Calculated properties

At the r2SCAN+rVV10 level, Rb3BiNp2Te6 (space group C2/m) shows a net magnetization of 0.00 μ_B/atom.

At the r2SCAN+U+rVV10 level, Rb3PbCr2Br9 (space group Cm) shows a net magnetization of 0.53 μ_B/atom.